Computed values

Formula; Space group; Theory; Δn; Index of refraction (n)
Ba₃IrO₆; C2/m; HSE06, on the structure from r2SCAN, of the electrons alone, at long wavelengths; 0.059; 2.185